When the (001) surface of brannerite-type MgV2O6 [C2/m] (ending in O over V, from the bulk band edges) is calculated with DFT-HSE06, the surface electron affinity χ is 3.97 eV.
We ran DFT-r2SCAN on ordered In0.25Ga1.75O3(01-1) surface [P-1, no. 2] (top layer 4 Ga, then O) and found that its surface energy per unit area is 1.06 J/m2.